Computed values

compound  space group  functional  incompressibility [GPa]
Ba3 Se7 Th1  Imm2, no. 44  r²SCAN+rVV10  44
I3 Te1 Tl1  P1, no. 1  r²SCAN+rVV10  14
Bi2 Ca1 O6 Zr1  R-3, no. 148  SG4  84
Cs5 Hg19  I4/m, no. 87  r2SCAN meta-GGA  17
Ca5Al2Si3O14  C2/c  r2SCAN meta-GGA  172
Pd3 Rh1 Sn4  Pm, no. 6  r2SCAN meta-GGA  119
Ag6 Sn1 Sr2  P-3m1, no. 164  DFT (PBEsol)  65
Cr1 Pt1 Ti2  P4/mmm, no. 123  r2SCAN meta-GGA  171
C12H12F6N4Si  P-1, no. 2  r²SCAN+rVV10  28
Ge1 Hg1 Li2 S3 Se1  Cm, no. 8  DFT (PBEsol)  41
Ga1 Ni2 Pu1  P6_3/mmc, no. 194  r²SCAN+rVV10  101
Cu1 Ga5 La1 Ni1  Imm2, no. 44  r2SCAN meta-GGA  94